First-principles data

crystal & symmetry & functional & remark & result \\
\hline
Ta$_{2}$IrS$_{6}$ & C2/m, No. 12 & r²SCAN+rVV10 & - & C$_{11}$ 43.5 GPa; C$_{12}$ 15.0 GPa; C$_{13}$ 15.3 GPa; C$_{22}$ 180 GPa; C$_{23}$ 37.5 GPa; C$_{33}$ 151 GPa \\
ZnBeTe2 & Cm & r²SCAN+rVV10 & - & C$_{11}$ 104 GPa; C$_{12}$ 28.2 GPa; C$_{13}$ 37.6 GPa; C$_{22}$ 100 GPa; C$_{23}$ 35.6 GPa; C$_{33}$ 96.8 GPa \\
BiGeTeO6 & P-31c & r²SCAN & - & C$_{11}$ 262 GPa; C$_{12}$ 141 GPa; C$_{13}$ 98.3 GPa; C$_{33}$ 165 GPa; C$_{44}$ 69.1 GPa; C$_{15}$ 20.6 GPa \\
CuAuIn$_{2}$Te$_{4}$ & I$\bar{4}$, No. 82 & r²SCAN+rVV10 & - & C$_{16}$ 0.1 GPa \\
Ga$_{2}$AlCrO$_{6}$ & R3, No. 146 & r²SCAN+U and HSE06 & - & C$_{15}$ -19.7 GPa \\
Ba$_{3}$In$_{2}$Sn$_{2}$ & Immm, No. 71 & r²SCAN & - & C$_{44}$ 15.1 GPa; C$_{55}$ 16.0 GPa; C$_{66}$ 26.2 GPa \\
C$_{14}$H$_{28}$CoN$_{2}$O$_{12}$ & P$\bar{1}$, No. 2 & r²SCAN+U+rVV10 & - & C$_{24}$ 2.1 GPa; C$_{25}$ -1.5 GPa; C$_{26}$ 3.8 GPa; C$_{34}$ -4.2 GPa; C$_{35}$ 5.3 GPa; C$_{36}$ 1.0 GPa \\
BaGe$_{2}$F$_{6}$ & C2/c, No. 15 & r²SCAN & - & C$_{11}$ 52.3 GPa; C$_{12}$ 16.5 GPa; C$_{13}$ 14.6 GPa; C$_{22}$ 27.9 GPa; C$_{23}$ 24.6 GPa; C$_{33}$ 55.8 GPa \\
C11H10CdN2O5 & P-1 & r²SCAN+rVV10 & - & C$_{45}$ 7.0 GPa; C$_{46}$ 2.7 GPa; C$_{56}$ 3.1 GPa \\
Zr$_{2}$RhCu & P2$_{1}$/m, No. 11 & r²SCAN & - & C$_{44}$ 62.4 GPa; C$_{55}$ 25.4 GPa; C$_{66}$ 68.2 GPa; C$_{15}$ 23.2 GPa; C$_{25}$ -5.4 GPa; C$_{35}$ -3.0 GPa \\
MgPt$_{9}$Zn$_{2}$ & P4/mmm, No. 123 & r²SCAN & - & C$_{11}$ 291 GPa; C$_{12}$ 190 GPa; C$_{13}$ 191 GPa; C$_{33}$ 294 GPa; C$_{44}$ 106 GPa; C$_{66}$ 105 GPa \\
La$_{4}$BiTe$_{2}$S & P2/m, No. 10 & r²SCAN+rVV10 & - & C$_{11}$ 106 GPa; C$_{12}$ 32.8 GPa; C$_{13}$ 50.5 GPa; C$_{22}$ 104 GPa; C$_{23}$ 49.4 GPa; C$_{33}$ 86.8 GPa \\
Sc$_{3}$Pd$_{4}$Cu & R$\bar{3}$m, No. 166 & r²SCAN & elastically unstable & C$_{11}$ 179 GPa; C$_{12}$ 113 GPa; C$_{13}$ 90.3 GPa; C$_{33}$ 196 GPa; C$_{44}$ -5.9 GPa; C$_{14}$ -10.5 GPa \\
Mn$_{2}$Co$_{2}$Ir$_{2}$AlSi & P$\bar{4}$m2, No. 115 & r²SCAN & - & C$_{11}$ 388 GPa; C$_{12}$ 105 GPa; C$_{13}$ 178 GPa; C$_{33}$ 308 GPa; C$_{44}$ 141 GPa; C$_{66}$ 68.6 GPa \\
Sc$_{3}$ZrSn$_{2}$ & P$\bar{4}$m2, No. 115 & r²SCAN & - & C$_{11}$ 111 GPa; C$_{12}$ 69.8 GPa; C$_{13}$ 42.0 GPa; C$_{33}$ 171 GPa; C$_{44}$ 41.5 GPa; C$_{66}$ 55.6 GPa \\
SrInF5 & C2/c & r²SCAN & - & C$_{46}$ 10.5 GPa \\
Hf4AgAuN2 & Amm2 & r²SCAN & - & C$_{44}$ 38.9 GPa; C$_{55}$ 108 GPa; C$_{66}$ 105 GPa \\
Ti$_{2}$ON$_{2}$ & P1, No. 1 & r²SCAN & - & C$_{11}$ 386 GPa; C$_{12}$ 161 GPa; C$_{13}$ 160 GPa; C$_{22}$ 381 GPa; C$_{23}$ 150 GPa; C$_{33}$ 373 GPa \\
Ba$_{4}$ZrV$_{3}$O$_{12}$ & C2, No. 5 & r²SCAN+U & - & C$_{11}$ 232 GPa; C$_{12}$ 79.0 GPa; C$_{13}$ 75.0 GPa; C$_{22}$ 227 GPa; C$_{23}$ 67.2 GPa; C$_{33}$ 205 GPa \\
CrSbO$_{5}$ & C2/c, No. 15 & r²SCAN+U & - & C$_{46}$ 6.7 GPa \\
Ga$_{2}$TeSe$_{2}$ & I4$_{1}$md, No. 109 & r²SCAN+rVV10 and r²SCAN & - & C$_{11}$ 63.5 GPa; C$_{12}$ 14.2 GPa; C$_{13}$ 12.9 GPa; C$_{33}$ 48.2 GPa; C$_{44}$ 21.5 GPa; C$_{66}$ 13.3 GPa \\
CaZr$_{5}$N$_{6}$ & C2/m, No. 12 & r²SCAN & - & C$_{46}$ 24.7 GPa \\
C28H20Fe2N4O20Sr & P-1 & r²SCAN+rVV10 & - & C$_{45}$ 4.2 GPa; C$_{46}$ -0.5 GPa; C$_{56}$ 0.5 GPa \\
FeScF6 & R-3 & r²SCAN+U & - & C$_{15}$ -2.3 GPa \\
ZrRhIn & P$\bar{6}$2m, No. 189 & r²SCAN & - & C$_{11}$ 191 GPa; C$_{12}$ 140 GPa; C$_{13}$ 135 GPa; C$_{33}$ 125 GPa; C$_{44}$ 70.9 GPa \\
AgCo(SO4)2 & P-1 & r²SCAN+U & - & C$_{11}$ 121 GPa; C$_{12}$ 37.7 GPa; C$_{13}$ 30.0 GPa; C$_{22}$ 108 GPa; C$_{23}$ 28.3 GPa; C$_{33}$ 39.8 GPa \\
NiV(BO3)2 & P-1 & r²SCAN+U & - & C$_{45}$ 5.9 GPa; C$_{46}$ -11.4 GPa; C$_{56}$ -17.7 GPa \\
Y$_{6}$NiZn$_{5}$ & Cmmm, No. 65 & r²SCAN & - & C$_{44}$ 39.0 GPa; C$_{55}$ 43.3 GPa; C$_{66}$ 25.5 GPa \\
La$_{2}$Mg$_{3}$Ru$_{2}$ & C2/m, No. 12 & r²SCAN & elastically unstable & C$_{11}$ 61.4 GPa; C$_{12}$ 48.9 GPa; C$_{13}$ 33.4 GPa; C$_{22}$ 89.2 GPa; C$_{23}$ 45.7 GPa; C$_{33}$ 71.7 GPa \\
Sc6AsP2Te3 & C2/m & r²SCAN & - & C$_{44}$ 63.7 GPa; C$_{55}$ 63.6 GPa; C$_{66}$ 55.9 GPa; C$_{15}$ -16.1 GPa; C$_{25}$ 15.9 GPa; C$_{35}$ -0.1 GPa \\
Ba2CuTe2F2 & P-4m2 & r²SCAN+rVV10 & - & C$_{11}$ 92.2 GPa; C$_{12}$ 36.5 GPa; C$_{13}$ 40.1 GPa; C$_{33}$ 49.4 GPa; C$_{44}$ 32.5 GPa; C$_{66}$ 29.2 GPa \\
BaIrGa$_{3}$ & Imma, No. 74 & r²SCAN & - & C$_{11}$ 109 GPa; C$_{12}$ 33.4 GPa; C$_{13}$ 94.5 GPa; C$_{22}$ 194 GPa; C$_{23}$ 42.1 GPa; C$_{33}$ 138 GPa \\